Calculated properties

compound, symmetry, theory, remark, ΔE_f [eV/atom]
Ca3InO, Pm-3m, HSE06 hybrid DFT, doubtful: it includes the strain energy of another functional's geometry, -1.44